Computed values

compound & symmetry & case & functional & result \\
\hline
celestine (SrSO$_4$) & No. 62 & native oxygen interstitial (O$_{\mathrm{i}}$), growth conditions most conducive to defect formation & r2SCAN with HSE06 band edges & energy of defect formation with the Fermi level at the gap centre 2.72 eV \\
rhombohedral Pb$_3$MgSe$_3$Te & No. 160 & - & MACE-MPA-0 (machine-learned potential) & arithmetic mean of the Voigt and Reuss shear moduli 5.66 GPa; Young's modulus (Voigt–Reuss–Hill average) 15.73 GPa; single-crystal elastic constant C11 47.87 GPa; single-crystal elastic constant C12 39.01 GPa; single-crystal elastic constant C13 13.09 GPa; single-crystal elastic constant C33 21.75 GPa \\